Fe₃Cr₃W₈N₁₆ (P-3m1)
functional: r2SCAN
volume of the unit cell: 300.9 Å³
number of formula units Z: 1
volume per atom: 10.03 Å³

ZrSi3O8 (P3)
functional: r2SCAN
unit cell volume (Z = 1): 220.7 Å³
volume per atom: 18.39 Å³

CuSbF₂Br₂ (Pmn2₁)
functional: PET-MAD-S 1.6+D3(BJ) (machine-learned potential)
volume of the conventional unit cell: 231.0 Å³
number of formula units Z: 2

Fe₃Ni₃In₂N₂ (R-3m)
functional: r2SCAN
unit cell volume (hexagonal axes): 351.0 Å³
number of atoms in the cell: 30
volume per atom: 11.70 Å³